Simulation summary

With r²SCAN, we obtain for triclinic YBi7Ti6O24 in P1 a mean Bader atomic volume of yttrium of 12.0 Å^3, a mean Bader atomic volume of bismuth of 17.8 Å^3, a mean Bader atomic volume of titanium of 7.1 Å^3 and a mean Bader atomic volume of oxygen of 12.8 Å^3.
Calculations on rhombohedral AlB4P5 in R3m with r²SCAN (remark: without LO-TO splitting) yield a highest phonon wavenumber at q = 0 (without LO–TO splitting) of 793 cm-1.
With r²SCAN, we obtain for the (10-10) surface of Sc3NiGa3Ge2 in P-62m (17.2 Å film) a workfunction of 3.50 eV.
Calculations on O_i at the CoSi2(001)/Si0.5Ge0.5(001) interface (1.62×10¹⁴ atoms/cm²) with r²SCAN (remark: an idealized interface; this method failed its lab check) yield an electron barrier height of 0.46 eV and a hole barrier height of 0.14 eV.
With r²SCAN+rVV10, we obtain for cubic Rb3HTe in Pm-3m a shortest Rb–H bond length of 2.77 Å and a shortest Rb–Te bond length of 3.92 Å.
Calculations on monoclinic Ba2Zn2As2O in C2/m (at a temperature of 300 K) with r²SCAN yield a third- to second-order force ratio F3/F2 in percent at classical thermal displacements of 23, a % of heat-carrying phonon scattering from 4ph processes of 10 and a tunnelling contribution as a percentage of thermal conductivity of 5.
Calculations on holes in Al7BN8 in Cm with r²SCAN+SOC yield a maximum PF/τ at room temperature with a Seebeck coefficient of at least 100 μV/K in magnitude of 7.8 ×10¹⁰ W/(m K² s).
Calculations on tetragonal Ru4Co3NiAl8 in I4/mmm with PET-OMat-S (machine-learned potential) yield an arithmetic mean of the Voigt and Reuss shear moduli of 112.8 GPa, a modulus of elasticity (Hill average) of 281.1 GPa, a highest Γ-point phonon frequency of the simulation cell of 434.6 cm-1, a formation energy referenced to the P4/mmm phases of RuCoAl2 and RuNiAl2 of -7.003 meV per atom, a ν_VRH of 0.246 and a longitudinal wave velocity of the polycrystalline aggregate of 6.921 km s⁻¹.
Calculations on monoclinic Ag2CdSiSeTe3 in Cm ((100) biaxial strain, ε = -2.4%) with r²SCAN yield an energy relative to the unstrained structure of 7.796 meV per atom and a mean in-plane stress (negative in compression) of -1.699 GPa.
Calculations on the (010) surface of YGe2Si in Cmcm with r²SCAN+rVV10 yield a workfunction of 4.80 eV.
Calculations on monoclinic HgCd2S3 in Cc with r²SCAN+rVV10 yield a dν/dP of the highest-wavenumber mode of 6.8 cm-1/GPa, a −d ln ω_max/d ln V of 1.43, a min. Grüneisen γ (modes ≥ 50 cm-1) of -1.0 and a modulus of volume elasticity of 63 GPa.
With r²SCAN, we obtain for cubic YGaF6 in Fm-3m a valence-band separation Ev1 − Ev2 of 0.00 eV.
Calculations on monoclinic RbSbO2 in C2/c (at a temperature of 300 K) with r²SCAN yield a κ_lat of 1.7 W m-1 K-1, a lattice thermal conductivity κ_pure of isotopically pure material of 1.7 W m-1 K-1, a phonon thermal conductivity κph in grains of size 100 nm of 1.4 W m-1 K-1, a lattice heat diffusivity of 1.0 mm²/s, a heat capacity at constant volume (Cv) of 1.67 MJ/(m³ K) and a heat-capacity-weighted phonon–phonon linewidth in per cent of frequency of 4.2.
Calculations on orthorhombic ZrTiCo2 in Cmcm with r²SCAN yield a magnitude of the Ti quadrupole coupling constant of 2.03 MHz, a highest Ti NQR frequency of 0.416 MHz, a principal component of the electric field gradient at the cobalt site of 0.50 ×10²¹ V/m², a Co quadrupolar asymmetry parameter ηQ of 0.57, a magnitude of the Co quadrupole coupling constant of 5.07 MHz and a highest Co NQR frequency of 1.05 MHz.
With r²SCAN, we obtain for rhombohedral BaMgAg4Zn2 in R-3m a principal component of the electric field gradient at the barium site of -10.2 ×10²¹ V/m², a Ba quadrupolar asymmetry parameter ηQ of 0.00, a magnitude of the Ba quadrupole coupling constant of 57.9 MHz, a highest Ba NQR frequency of 29.0 MHz, a principal component of the electric field gradient at the magnesium site of 0.05 ×10²¹ V/m² and a Mg quadrupolar asymmetry parameter ηQ of 0.00.
With HSE06+SOC, we obtain for conduction electrons in orthorhombic Ba4InTaO8 in Cmmm a Seebeck coefficient at room temperature and a carrier concentration of 1e+18 cm⁻³ of -434 μV/K, a Seebeck coefficient at room temperature and a carrier concentration of 1e+19 cm⁻³ of -245 μV/K, a Seebeck coefficient at room temperature and a carrier concentration of 1e+20 cm⁻³ of -117 μV/K and a Seebeck coefficient at room temperature and a carrier concentration of 1e+21 cm⁻³ of -44 μV/K.
With r²SCAN, we obtain for LiMgPO4 in Pnma a r.m.s. amplitude of vibration of lithium parallel to the a axis at 298 K of 0.134 Å, an rms vibrational amplitude of Li in the b direction at 298 K of 0.120 Å, a root mean square atomic displacement (Li, ∥ c, 298 K) of 0.120 Å, a r.m.s. amplitude of vibration of magnesium parallel to the a axis at 298 K of 0.071 Å, an rms vibrational amplitude of Mg in the b direction at 298 K of 0.075 Å and a root mean square atomic displacement (Mg, ∥ c, 298 K) of 0.076 Å.
Calculations on a film of orthorhombic ScSi (111) on cubic Sc2O3 (110) with r²SCAN+rVV10 with HSE06 band edges (remark: this method failed a lab check: a barrier's change between two metals on one substrate) yield an Ec − EF at the interface of 1.30 eV and an EF − Ev at the interface of 4.39 eV.
Calculations on the As_P defect in hexagonal CaAuP in P6_3/mmc (substituted fraction x = 1/8) with r²SCAN yield a substitution energy of 0.04 eV.
With r²SCAN with HSE06 band edges, we obtain for the Mn_Ta defect in Aurivillius-phase CaBi2Ta2O9 in Cmc2_1 (remark: further charges may be stable) a 0–0 transition energy for hole capture starting from charge state -2 of 2.60 eV, a Franck–Condon shift for hole capture at charge -2 of 1.06 eV, an average phonon energy for hole capture in charge state -2 of 74 meV, a Huang–Rhys factor (lower bound) for hole capture in the -2 charge state of 14.2, a classical hole capture barrier from the configuration coordinate diagram (initial charge -2) of 0.56 eV and an emission maximum assuming radiative hole capture by a center of charge -2 of 1.54 eV.
With r²SCAN, we obtain for η2-CuAl (at a temperature of 600 K) (remark: metallic, and in good metals electrons carry most of the heat; by r2SCAN, their part is 150 W/(m K) at 300 K; the lattice part leaves out scattering by electrons, so may be too high) a κ_lat of 2.5 W m-1 K-1, a lattice thermal conductivity κ_pure of isotopically pure material of 2.5 W m-1 K-1, a phonon thermal conductivity κph in grains of size 100 nm of 1.9 W m-1 K-1, a lattice heat diffusivity of 0.85 mm²/s, a heat capacity at constant volume (Cv) of 2.95 MJ/(m³ K) and a heat-capacity-weighted phonon–phonon linewidth in per cent of frequency of 5.1.
With r²SCAN+U+rVV10, we obtain for AgCo2F12 in P-1 a formation energy relative to the convex hull of 49 meV per atom and a mass per unit volume of 4.16 g/cm^3.
With Meep, on PBEsol, we obtain for ScOsGe in P-62m (gap: HSE06, wavelength: 365, period: 100, width: 30, height: 150) a polarization extinction ratio (PER) of the wire grid at 365 nm of 41.1 dB and a pass-axis transmittance of the wire grid at 365 nm of 64 %.
Calculations on trigonal PtSn3Se4S4 in P-3m1 with r²SCAN+rVV10 yield a shear elastic modulus of 22 GPa and a Young's modulus of 56 GPa.